Formula  Symmetry  Functional  Remark  Result
MoZnO4  P2_1/c  r2SCAN+D3(BJ)-ATM  -  volume of the conventional unit cell 623.5 Å³; number of atoms in the cell 24; volume per atom 25.98 Å³
Ni2CoSi6  P-3m1  PET-OMat-S (machine-learned potential)  -  volume of the conventional unit cell (Z = 1) 117.5 Å³; volume per atom 13.05 Å³
Pt4V  I4/m  r²SCAN  -  volume of the conventional unit cell 148.3 Å³; number of formula units Z 2
NbRuCu  I4mm  SG4  -  volume of the conventional unit cell (6 atoms) 85.77 Å³
ordered SnS1.5Se0.5  P-1  HSE06+D3  -  volume of the conventional unit cell 295.7 Å³; number of atoms in the cell 12
Zn7PdLa2  P-4m2  r²SCAN  -  volume of the conventional unit cell (Z = 1) 193.4 Å³
hexagonal Mn3Ge  P6_3/mmc  HISS  doubtful  volume of the conventional unit cell (8 atoms) 137.6 Å³; volume per atom 17.20 Å³
Al3Fe4Sc2B3  Cmcm  PBE  -  volume of the conventional unit cell 593.8 Å³; number of atoms in the cell 48; volume per atom 12.37 Å³
LiPtSi  F-43m  PBEsol  -  volume of the conventional unit cell 182.3 Å³; number of atoms in the cell 12
cubic SrCl2  -  r²SCAN  -  volume of the conventional unit cell 342.2 Å³; number of atoms in the cell 12
CsMn2Sb2  Pmmn  r²SCAN  -  volume of the conventional unit cell 322.3 Å³; number of formula units Z 2; volume per atom 32.23 Å³
rock-salt ZrN  Fm-3m  r²SCAN  -  volume of the conventional unit cell 96.55 Å³; number of atoms in the cell 8; volume per atom 12.07 Å³